r2SCAN+U+rVV10 gives MgV₆O₅F₁₉ in P1, No. 1 an intralayer electron effective mass of 50 m_0, a density-of-states mass of conduction electrons of 25 m_0, an effective conduction band density of states (300 K) of 3.1e+21 cm⁻³, a separation between the lowest conduction band and the next one of the same spin of 0.01 eV, a hole density-of-states effective mass of 16 m_0 and a 300 K effective density of valence-band states NV of 1.6e+21 cm⁻³.

r2SCAN+rVV10 predicts that C₄H₁₈Ca₂Cl₄O₈ in P2₁/c, No. 14 has an intralayer electron effective mass of 0.96 m_0, a density-of-states mass of conduction electrons of 0.85 m_0, an effective conduction band density of states (300 K) of 2e+19 cm⁻³, a spacing of the two lowest CBs of 0.00 eV, an effective mass of a hole (m*h) of 7.8 m_0 and an intralayer hole effective mass of 14 m_0.

r2SCAN+rVV10 gives PbO in Cmce an intralayer electron effective mass of 0.27 m_0, a density-of-states mass of conduction electrons of 0.83 m_0, an effective conduction band density of states (300 K) of 1.9e+19 cm⁻³, a spacing of the two lowest CBs of 0.89 eV, an effective mass of a hole (m*h) of 1.8 m_0 and an intralayer hole effective mass of 2.3 m_0.

r2SCAN+rVV10 predicts that InOBr in Pmmn has an intralayer electron effective mass of 0.28 m_0, a density-of-states mass of conduction electrons of 0.28 m_0, an effective conduction band density of states (300 K) of 3.8e+18 cm⁻³, a spacing of the two lowest CBs of 2.47 eV, an effective mass of a hole (m*h) of 1.2 m_0 and an intralayer hole effective mass of 0.85 m_0.

r2SCAN+rVV10 gives C₄H₁₂N₂O₁₀Se₂V₂ in P2₁/c, No. 14 an intralayer electron effective mass of 9.8 m_0, a density-of-states mass of conduction electrons of 16 m_0, an effective conduction band density of states (300 K) of 1.6e+21 cm⁻³, a spacing of the two lowest CBs of 0.00 eV, an effective mass of a hole (m*h) of 3.7 m_0 and an intralayer hole effective mass of 2.5 m_0.

r2SCAN+rVV10 gives AuAlS₂ in C2/c, No. 15 an intralayer electron effective mass of 0.66 m_0, a density-of-states mass of conduction electrons of 2.6 m_0, an effective conduction band density of states (300 K) of 1e+20 cm⁻³, a spacing of the two lowest CBs of 0.00 eV, an effective mass of a hole (m*h) of 1.0 m_0 and an intralayer hole effective mass of 0.89 m_0.

r2SCAN+rVV10 gives ordered In₀.₅Al₀.₅F₂ in C2/m, No. 12 an intralayer electron effective mass of 0.60 m_0, a density-of-states mass of conduction electrons of 1.1 m_0, an effective conduction band density of states (300 K) of 3e+19 cm⁻³, a spacing of the two lowest CBs of 0.06 eV, an effective mass of a hole (m*h) of 0.55 m_0 and an intralayer hole effective mass of 0.45 m_0.